DFT results

CdMgSe2 [Cmc21] by PET-OMat-S (machine-learned potential) → unit-cell volume 424.0 Å³, number of formula units Z 4
Sr4PbS5 [I4/mmm] by hybrid DFT (HSE06) → unit-cell volume 546.2 Å³, number of formula units Z 2
HfCdZn4 [P4/mmm] by N12 → unit cell volume (6 atoms) 98.65 Å³, volume per atom 16.44 Å³
Ca2Ga4Se7S [Pm] by DFT-PBEsol → unit cell volume 337.0 Å³, number of formula units Z 1
HfNb3Se6 [R-3] by MACE-MPA-0 (machine-learned potential) → unit cell volume (hexagonal axes, 60 atoms) 1469 Å³
Sr2MgAu2 [C2/m] by DFT (r2SCAN) → unit-cell volume 564.4 Å³, number of atoms in the cell 20, volume per atom 28.22 Å³
Nb4P2O [P-6m2] by WC → volume of the conventional unit cell (Z = 1) 108.7 Å³, volume per atom 15.53 Å³
C16H14IN5 [P21] by r2SCAN+rVV10 → cell volume (72 atoms) 763.2 Å³